Q: What does Boltzmann equation in PET-MAD, on a structure that the potential relaxed and DFT didn't give for GaAl2AsSe3 in #25 (temperature: 300)?
A: The average phonon thermal conductivity at 300 K from Boltzmann transport with an ML potential is 11.06 W/mK, the κ_ph at 300 K along the most thermally conductive direction, from the BTE using a machine learning potential (MLP) is 16.60 W/mK, the lattice contribution to the thermal conductivity at 300 K, minimized over direction (Boltzmann equation, ML interatomic potential) is 7.96 W/mK, the max-to-min anisotropy ratio of the phonon thermal conductivity at 300 K from BTE calculations with a machine-learned force field is 2.09, the isotopically pure mean κ_L at 300 K (MLIP, BTE) is 11.55 W/mK and the average phonon linewidth as a percentage of frequency at 300 K from a BTE calculation with a machine learning potential (MLP) is 0.82 %.

Task: estimate the Boltzmann equation in PET-MAD, on a structure that the potential relaxed and DFT didn't result for La2Hf2O5S2 in I4/mmm (temperature: 300).
Answer: average phonon thermal conductivity at 300 K from Boltzmann transport with an ML potential 8.25 W/mK, κ_ph at 300 K along the most thermally conductive direction, from the BTE using a machine learning potential (MLP) 10.31 W/mK, lattice contribution to the thermal conductivity at 300 K, minimized over direction (Boltzmann equation, ML interatomic potential) 4.15 W/mK, max-to-min anisotropy ratio of the phonon thermal conductivity at 300 K from BTE calculations with a machine-learned force field 2.49, isotopically pure mean κ_L at 300 K (MLIP, BTE) 8.28 W/mK and average phonon linewidth as a percentage of frequency at 300 K from a BTE calculation with a machine learning potential (MLP) 1.80 %

Q: What does Boltzmann equation in PET-MAD, on a structure that the potential relaxed and DFT didn't give for MgZnAsI in R-3m (temperature: 300)?
A: The average phonon thermal conductivity at 300 K from Boltzmann transport with an ML potential is 1.70 W/mK, the κ_ph at 300 K along the most thermally conductive direction, from the BTE using a machine learning potential (MLP) is 2.28 W/mK, the isotopically pure mean κ_L at 300 K (MLIP, BTE) is 1.70 W/mK, the average phonon linewidth as a percentage of frequency at 300 K from a BTE calculation with a machine learning potential (MLP) is 5.19 %, the off-diagonal fraction κ_OD/κ_L at 300 K (phonon Boltzmann transport, MLFF) is 11.66 % and the proportion of heat-carrying phonon scattering due to 4-phonon interactions at 300 K (Peierls-Boltzmann equation, machine-learning force field) is 7.3 %.

Task: estimate the Boltzmann equation in PET-MAD, on a structure that the potential relaxed and DFT didn't result for TlPbAl3SiO8 in #7 (temperature: 300).
Answer: average phonon thermal conductivity at 300 K from Boltzmann transport with an ML potential 1.30 W/mK, κ_ph at 300 K along the most thermally conductive direction, from the BTE using a machine learning potential (MLP) 1.41 W/mK, lattice contribution to the thermal conductivity at 300 K, minimized over direction (Boltzmann equation, ML interatomic potential) 1.14 W/mK, max-to-min anisotropy ratio of the phonon thermal conductivity at 300 K from BTE calculations with a machine-learned force field 1.24, isotopically pure mean κ_L at 300 K (MLIP, BTE) 1.30 W/mK and average phonon linewidth as a percentage of frequency at 300 K from a BTE calculation with a machine learning potential (MLP) 5.82 %

Task: estimate the Boltzmann equation in PET-MAD, on a structure that the potential relaxed and DFT didn't result for rocksaline MgWN2 (temperature: 300).
Answer: average phonon thermal conductivity at 300 K from Boltzmann transport with an ML potential 67.97 W/mK, κ_ph at 300 K along the most thermally conductive direction, from the BTE using a machine learning potential (MLP) 85.10 W/mK, lattice contribution to the thermal conductivity at 300 K, minimized over direction (Boltzmann equation, ML interatomic potential) 33.71 W/mK, max-to-min anisotropy ratio of the phonon thermal conductivity at 300 K from BTE calculations with a machine-learned force field 2.52, isotopically pure mean κ_L at 300 K (MLIP, BTE) 77.61 W/mK and average phonon linewidth as a percentage of frequency at 300 K from a BTE calculation with a machine learning potential (MLP) 0.41 %

Task: estimate the Boltzmann equation in PET-MAD, on a structure that the potential relaxed and DFT didn't result for HfTiCoIrSb2 in #160 (temperature: 300).
Answer: average phonon thermal conductivity at 300 K from Boltzmann transport with an ML potential 8.39 W/mK, κ_ph at 300 K along the most thermally conductive direction, from the BTE using a machine learning potential (MLP) 9.70 W/mK, lattice contribution to the thermal conductivity at 300 K, minimized over direction (Boltzmann equation, ML interatomic potential) 5.79 W/mK, max-to-min anisotropy ratio of the phonon thermal conductivity at 300 K from BTE calculations with a machine-learned force field 1.68, isotopically pure mean κ_L at 300 K (MLIP, BTE) 8.46 W/mK and average phonon linewidth as a percentage of frequency at 300 K from a BTE calculation with a machine learning potential (MLP) 0.49 %

Q: What does Boltzmann equation in PET-OMat, on a structure that the potential relaxed and DFT didn't give for ZnNi3O4 in #221 (temperature: 300)?
A: The average phonon thermal conductivity at 300 K from Boltzmann transport with an ML potential is 23.10 W/mK, the κ_ph at 300 K along the most thermally conductive direction, from the BTE using a machine learning potential (MLP) is 23.10 W/mK, the lattice contribution to the thermal conductivity at 300 K, minimized over direction (Boltzmann equation, ML interatomic potential) is 23.10 W/mK, the max-to-min anisotropy ratio of the phonon thermal conductivity at 300 K from BTE calculations with a machine-learned force field is 1.00, the isotopically pure mean κ_L at 300 K (MLIP, BTE) is 23.46 W/mK and the average phonon linewidth as a percentage of frequency at 300 K from a BTE calculation with a machine learning potential (MLP) is 3.20 %.

Q: What does Boltzmann equation in PET-MAD, on a structure that the potential relaxed and DFT didn't give for CuBe6AlSe8 in #111 (temperature: 300)?
A: The average phonon thermal conductivity at 300 K from Boltzmann transport with an ML potential is 16.08 W/mK, the κ_ph at 300 K along the most thermally conductive direction, from the BTE using a machine learning potential (MLP) is 17.45 W/mK, the lattice contribution to the thermal conductivity at 300 K, minimized over direction (Boltzmann equation, ML interatomic potential) is 13.32 W/mK, the max-to-min anisotropy ratio of the phonon thermal conductivity at 300 K from BTE calculations with a machine-learned force field is 1.31, the isotopically pure mean κ_L at 300 K (MLIP, BTE) is 17.68 W/mK and the average phonon linewidth as a percentage of frequency at 300 K from a BTE calculation with a machine learning potential (MLP) is 0.56 %.